DFT results

## FeTaNbP metallic glass (atomic ratio Fe:Ta:Nb:P = 63:14:8:15)
r2SCAN meta-GGA results
remark: a learned potential made the glass
harmonic heat capacity (100 K): 0.188 J/(g K)
harmonic heat capacity (150 K): 0.250 J/(g K)
harmonic heat capacity (200 K): 0.282 J/(g K)
harmonic heat capacity (250 K): 0.301 J/(g K)
harmonic heat capacity (300 K): 0.312 J/(g K)
harmonic heat capacity (400 K): 0.324 J/(g K)